First-principles data

MoS2 (space group P63/mmc), N migration by the interstitial mechanism, bulk 2H, charge 0, unpaired electrons: 1 / r2SCAN / migration barrier in the (0 0 1) plane 2.23 eV / E_m (3D, upper bound) 2.47 eV
BAs, Ag migration by the interstitial mechanism, zinc-blende, charge +1 / RPA+ on HSE06's orbitals (remark: this method missed its lab check) / three-dimensional diffusion barrier 1.13 eV
SnAsTe3 (space group R3m, no. 160), Te_i migration, path: the easiest / r²SCAN+rVV10 on a learned potential's paths / activation barrier for hopping 0.50 eV
scandium sesquioxide, Li_i migration, bixbyite, q = +1 / HSE06 (remark: this method missed its lab check) / three-dimensional diffusion barrier 0.54 eV